Simulation summary

r2SCAN+rVV10 predicts that C13H16Cl3NO7 (P-1) has a number of electrons in occupied 2p states per N atom of 3.7, a band center ε_2p − E$_{VBM}$ of occupied N states of -4.99 eV, a number of electrons in occupied 3p states per Cl atom of 5.0 and a band center ε_3p − E$_{VBM}$ of occupied Cl states of -2.71 eV.

r2SCAN+rVV10 gives Ac$_{2}$Ga$_{2}$S (No. 166) a 6d-projected local density of states at the Fermi level per eV per actinium atom of 0.58, a 5f-projected local density of states at the Fermi level per eV per actinium atom of 0.078, a 4s-projected local density of states at the Fermi level per eV per gallium atom of 0.007, a 4p-projected local density of states at the Fermi level per eV per gallium atom of 0.15 and a 3p-projected local density of states at the Fermi level per eV per sulfur atom of 0.080.

r²SCAN predicts that Ca$_{4}$Ag$_{3}$Sn (No. 166) has a C11 of 76.9 GPa, a C12 of 27.9 GPa, a C13 of 20.9 GPa, a C33 of 74.9 GPa, a C44 of 21.2 GPa and a C14 of -6.5 GPa.

LDA predicts that IrCo$_{3}$Ag (No. 160) has a density of states N(E) averaged over approximately E$_{F}$ ± 0.2 eV of 1.304 states/eV per atom, a spin polarisation near the Fermi level of -28.36 % and a highest spin magnetic moment among all atomic sites of 1.604 μ_B.